We ran r2SCAN+rVV10 on Bi₂GeTeO₈ (space group P1̄) and found that its conventional cell volume (Z = 1) is 144.8 Å³.

We ran DFT (PBEsol) on Sn₄S₆SeTe (space group R3m) and found that its conventional cell volume (hexagonal axes) is 886.9 Å³ and its number of atoms in the cell is 36.

When LaY2Ga (space group P4/mmm) is calculated with r2SCAN+D3(BJ)-ATM, the conventional cell volume is 114.6 Å³ and the number of atoms in the cell is 4.

We ran HSE06 hybrid DFT on PdPtSb2 (space group P-3m1) and found that its conventional cell volume (4 atoms) is 82.11 Å³.

We ran vdW-DF2 on LiAgAlGaS₄ (space group I4̄) and found that its conventional cell volume is 353.5 Å³ and its number of formula units Z is 2.

We ran DFT (PBEsol) on InGa₂ScO₆ (space group Cm) and found that its conventional cell volume (20 atoms) is 232.1 Å³.

When SrZnAsI (space group R3̄m) is calculated with r2SCAN+rVV10, the conventional cell volume (hexagonal axes, Z = 6) is 707.8 Å³.

We ran MACE-MPA-0 (machine-learned potential) on Zn4SnSiO8 (space group I-4) and found that its conventional cell volume is 360.8 Å³, its number of formula units Z is 2 and its volume per atom is 12.89 Å³.

We ran rigid-ion Morse (force field) on GeSiO4 (space group Cc) and found that its conventional cell volume is 363.0 Å³, its number of formula units Z is 4 and its volume per atom is 15.12 Å³.

When Ba₂PdIn₇ (space group P4̄m2) is calculated with r2SCAN meta-GGA, the conventional cell volume is 287.2 Å³, the number of atoms in the cell is 10 and the volume per atom is 28.72 Å³.

We ran DFT (PBEsol) on In2SnSe (space group I-42d) and found that its conventional cell volume is 521.1 Å³ and its number of atoms in the cell is 16.

We ran r2SCAN+SOC on In₅GaP₂Bi₄ (space group C2) and found that its conventional cell volume is 785.2 Å³ and its number of atoms in the cell is 24.

We ran r2SCAN meta-GGA on Cs₂RbOsO₆ (space group Fmm2) and found that its conventional cell volume is 789.6 Å³ and its number of formula units Z is 4.

When Na₂LiAsSe₄ (space group I4̄) is calculated with WC, the conventional cell volume is 402.6 Å³ and the number of formula units Z is 2.

We ran SCAN on GaPb3 (space group P63/mmc) and found that its conventional cell volume (8 atoms) is 225.2 Å³.

We ran DFT (PBEsol) on ZrNb₂N₃ (space group P3̄m1) and found that its conventional cell volume (6 atoms) is 65.35 Å³.